B2CsIr2 [I4/mmm] by r2SCAN+rVV10 → conventional cell volume 202.9 Å³, number of formula units Z 2, volume per atom 20.29 Å³
Ta6InSn [Pm-3] by SevenNet-0 (machine-learned potential) → conventional cell volume 152.1 Å³, number of formula units Z 1
ScZnInO4 [R3m] by DFT (PBE) → conventional cell volume (hexagonal axes) 276.1 Å³, number of formula units Z 3
Al3As4In5Sb4 [R3m] by PET-OMat-S (machine-learned potential) → conventional cell volume (hexagonal axes) 1469 Å³, number of formula units Z 3
wurtzite germanium carbide [P63mc] by r2SCAN+rVV10 → conventional cell volume 47.36 Å³, number of atoms in the cell 4
CaPS3 [R-3] by HSE06+D3 → conventional cell volume (hexagonal axes) 728.8 Å³, number of formula units Z 6, volume per atom 24.29 Å³
Au2Ga [I4/mmm] by MACE-MPA-0 (machine-learned potential) (remark: doubtful: it relaxed to a cell whose proportions differ from the given one's by over 8%) → conventional cell volume (Z = 2) 108.4 Å³
Li6NiCl8 [Fm-3m] by r2SCAN+rVV10 → conventional cell volume (Z = 4) 1035 Å³
Ba2Mg2CuAg [Imma] by DFT (PBEsol) → conventional cell volume (Z = 4) 700.9 Å³
Zn2PN3 [Cmc21] by DFT (PBEsol) → conventional cell volume 249.4 Å³, number of atoms in the cell 24
Al2Ti [P6422] by MACE-MPA-0 (machine-learned potential) → conventional cell volume (9 atoms) 150.4 Å³
KNb4O5F [P4/mmm] by r2SCAN meta-GGA → conventional cell volume (11 atoms) 145.0 Å³
K4PbI6 [Pbam] by DFT (PBE) → conventional cell volume (22 atoms) 969.7 Å³
Hf3In2Zr [P-3m1] by r2SCAN meta-GGA → conventional cell volume 130.4 Å³, number of formula units Z 1
InBr3 [C2/m] by vdW-DF-cx → conventional cell volume 502.6 Å³, number of atoms in the cell 16
GeHfIr [P-6m2] by vdW-DF-cx → conventional cell volume (Z = 1) 49.03 Å³
Ni4Rh4Ga [I4/mmm] by r2SCAN meta-GGA → conventional cell volume (18 atoms) 223.4 Å³, volume per atom 12.41 Å³
Al3Mn [P-6m2] by r2SCAN meta-GGA → conventional cell volume 418.6 Å³, number of atoms in the cell 28
C2GaSTi4 [P-6m2] by HSE06 hybrid DFT → conventional cell volume (Z = 1) 103.0 Å³
AlFe4Si3 [P4/mmm] by MACE-MPA-0 (machine-learned potential) → conventional cell volume 83.62 Å³, number of atoms in the cell 8, volume per atom 10.45 Å³
cuprite cuprous oxide by DFT (PBEsol) → conventional cell volume (6 atoms) 75.79 Å³
A15 GeMo3 by DFT-LDA → conventional cell volume (Z = 2) 116.2 Å³, volume per atom 14.52 Å³
Cu4IrNi3 [Cmm2] by MACE-MPA-0 (machine-learned potential) → conventional cell volume (Z = 2) 191.2 Å³
hcp cadmium [P63/mmc] by r2SCAN meta-GGA (remark: doubtful: the k-mesh, or the interpolation on it, may be too coarse) → conventional cell volume (2 atoms) 43.85 Å³
Ag4BiF8 [R-3m] by r2SCAN meta-GGA → conventional cell volume (hexagonal axes) 714.5 Å³, number of formula units Z 3
Co2NiZr2 [Immm] by DFT (PBEsol) → conventional cell volume 145.9 Å³, number of formula units Z 2
NiTi2 [I4/mmm] by PET-OMat-S (machine-learned potential) → conventional cell volume (Z = 2) 87.80 Å³
GaPd4Si [Pmc21] by r2SCAN meta-GGA → conventional cell volume 173.6 Å³, number of atoms in the cell 12
Cl2HfS2 [P-1] by rVV10 → conventional cell volume (10 atoms) 236.4 Å³
Ba2Au [I4/mmm] by rev-vdW-DF2 → conventional cell volume 246.3 Å³, number of formula units Z 2
TaVN2 [P-6] by DFT-LDA → conventional cell volume (Z = 3) 121.3 Å³, volume per atom 10.11 Å³
CdLiPSe4 [I-4] by r2SCAN+D3(BJ) → conventional cell volume 368.4 Å³, number of formula units Z 2